Formula & Space group & Theory & Mean clamped-ion dielectric constant & n$_{avg}$ (long-wavelength limit, mean over directions) \\
\hline
MgZn$_3$Te$_3$Se & Amm2, No. 38 & AK13 & 6.012 & 2.452 \\